DFT results

r²SCAN gives VRe2Si2 in P4/mbm a volume of the unit cell (Z = 2) of 137.8 Å³.
PET-OMAD-S (machine-learned potential) predicts that Cu2SnAs2 in I-42d has a conventional cell volume of 405.3 Å³, a number of formula units Z of 4 and a volume per atom of 20.27 Å³.
r2SCAN+rVV10 gives Bi2CuZrS5 in Cmc2_1 a volume of the conventional unit cell (Z = 4) of 777.6 Å³.
revPBE gives wurtzite InSb in P63mc a unit cell volume of 148.1 Å³ and a number of formula units Z of 2.
PET-OMAD-S+D3(BJ) (machine-learned potential) predicts that marcasite-type RuAs2 has a unit cell volume of 96.51 Å³, a number of atoms in the cell of 6 and a volume per atom of 16.09 Å³.
r²SCAN gives LiRhF4 in P2/c a unit cell volume of 130.6 Å³ and a number of formula units Z of 2.
PET-OMat-S (machine-learned potential) predicts that CoNiCu in P3m1 has a cell volume of 33.39 Å³ and a number of formula units Z of 1.
r²SCAN predicts that ZrTaSiN in R3m has a unit cell volume (hexagonal axes, Z = 3) of 176.0 Å³.
r²SCAN gives melilite-type Ba2MnSi2O7 a volume of the unit cell (Z = 2) of 374.6 Å³.
r²SCAN gives BiFeOTe2 in P1 a volume of the conventional unit cell of 232.2 Å³, a number of formula units Z of 2 and a volume per atom of 23.22 Å³.
r²SCAN gives Fe3Al2Ge4 in Cmcm a volume of the unit cell of 501.1 Å³ and a number of atoms in the cell of 36.
r²SCAN gives Zn6Mn5Ge3N14 in P3 a conventional cell volume (28 atoms) of 320.0 Å³.
B3PW91 predicts that InPOS3 in P1 has a unit cell volume (6 atoms) of 144.6 Å³.
LDA predicts that NaSc2BiO6 in R3 has a cell volume V (hexagonal axes) of 370.0 Å³ and a number of formula units Z of 3.
GGA-PBEsol predicts that Ba2TaS2Se2 in I4/mmm has a unit cell volume (14 atoms) of 367.4 Å³.
AM05 predicts that ordered In0.2Al0.8Sb in Cm has a cell volume V of 609.6 Å³ and a number of atoms in the cell of 20.
vdW-DF3-opt2 predicts that As2O3 in P6/mmm has a unit-cell volume (10 atoms) of 232.4 Å³.
PBEsol+D3(BJ) gives Si5GeSn4 in I-4m2 a volume of the conventional unit cell of 507.4 Å³ and a number of formula units Z of 2.
r2SCAN+rVV10 predicts that Ag2TcBr6 in R-3 has a unit cell volume (hexagonal axes) of 719.3 Å³ and a number of formula units Z of 3.
PET-OMAD-S (machine-learned potential) gives Zr2Ti2NbN5 in Immm a conventional cell volume (Z = 2) of 211.8 Å³.
r²SCAN predicts that BaCuAs in P-6m2 has a volume of the conventional unit cell of 376.5 Å³ and a number of formula units Z of 5.
r²SCAN predicts that La3CoSi3 in C2/m has a conventional cell volume of 654.1 Å³ and a number of atoms in the cell of 28.
r²SCAN gives Ag3Zn2Al6 in R-3m a conventional cell volume (hexagonal axes) of 529.0 Å³ and a number of atoms in the cell of 33.
r2SCAN+rVV10 predicts that Cs2PaNp2S6 in C2/m has a cell volume of 717.6 Å³ and a number of formula units Z of 2.
HSE gives Cd3HgGe2Te8 in C2 a unit cell volume of 996.6 Å³ and a number of formula units Z of 2.
r²SCAN predicts that Ta2C in P-31m has a unit cell volume (Z = 3) of 124.1 Å³.
WC predicts that La2Pt8NiPd in P-6m2 has a unit cell volume (12 atoms) of 215.0 Å³.
r²SCAN gives AgNaSn2Cl6 in R3 a unit cell volume (hexagonal axes) of 886.2 Å³, a number of atoms in the cell of 30 and a volume per atom of 29.54 Å³.
GFN1-xTB (tight binding) gives hcp Ti a conventional cell volume of 36.45 Å³ and a number of atoms in the cell of 2.
r²SCAN predicts that Cd4Sn2SeS7 in Pm has a volume of the unit cell of 380.4 Å³ and a number of formula units Z of 1.
r²SCAN predicts that Hf4InN in P2/m has a volume of the unit cell (12 atoms) of 224.9 Å³.
r²SCAN gives Ti4IrPt3Ge4 in P-43m a cell volume V (12 atoms) of 210.0 Å³.